Pd-Ni-Ag-Sn compound Pd₆Ni₂AgSn₃ [C2/m] / SevenNet-l3i5 (machine-learned potential) / unit-cell volume (24 atoms) 388.2 Å³ / volume per atom 16.18 Å³
Au8AgSn2 [C2/m] / PBEsol / unit cell volume (Z = 2) 398.2 Å³
YCI [C2/m] / r2SCAN+rVV10 / cell volume (Z = 4) 294.6 Å³
InGa₃Al₂N₆ (indium gallium aluminum nitride) [Pmm2] / LDA / unit cell volume (Z = 1) 139.1 Å³
In₄As₃N [P-43m] / PBEsol / conventional cell volume (Z = 1) 195.9 Å³
Cd₂HgS₂Se [P3m1] / PBEsol / volume of the unit cell 156.2 Å³ / number of formula units Z 1
PbZn15Ta8N24 [P1] / r2SCANh / unit cell volume 618.7 Å³ / number of formula units Z 1
Na₅AuSb₂ (sodium gold antimonide) [R-3m] / r2SCAN+rVV10 / unit cell volume (hexagonal axes) 643.9 Å³ / number of atoms in the cell 24
ZrMoN₂ (zirconium molybdenum nitride) [C2/m] / PET-MAD-S 1.6 (machine-learned potential) / conventional cell volume 272.4 Å³ / number of atoms in the cell 24
Ni-Cu compound Ni₃Cu [I4/mmm] / EAM (force field) / cell volume (8 atoms) 90.51 Å³ / volume per atom 11.31 Å³
Pb₄MgS₄Se [C2/m] / PBEsol / volume of the unit cell 493.4 Å³ / number of atoms in the cell 20
Pt-Au compound PtAu [P6₃/mmc] / PBEsol / unit cell volume 63.89 Å³ / number of atoms in the cell 4
Mg2ZnS2Te [Cmc21] / PBEsol / cell volume V (24 atoms) 584.1 Å³
Co-Pt-Al compound Co₃PtAl₄ [R3] / r2SCAN / unit-cell volume (hexagonal axes, Z = 3) 305.1 Å³
Cu₃TlS₆ (copper thallium sulfide) [Cmmm] / MACE-MPA-0 (machine-learned potential) / cell volume 386.4 Å³ / number of formula units Z 2
AlInN₂ (aluminum indium nitride) [Cm] / r2SCAN / unit cell volume 207.1 Å³ / number of formula units Z 4